First-principles data

Calculations on CuV6O15 (space group P1) with r2SCAN+U (remark: the magnetic order is undecided) yield a net spin moment of 0.0 Bohr magnetons per atom. With DFT-r2SCAN, we obtain for Nb5Co4Ge (space group P2/c) (remark: the magnetic order is undecided) a net spin moment of 0.0 Bohr magnetons per atom.